Simulation summary

compound	space group	functional	r²SCAN adsorption energy E_ads of molecularly adsorbed H2O [eV]
(001) Ta4V3B4C4 surface	Immm, #71	r²SCAN	-0.60
(20-1) In5Te surface	Cm, #8	r²SCAN	-0.23
(110) Ni5Cu2Zn6 surface	I-43m, #217	r²SCAN	-0.54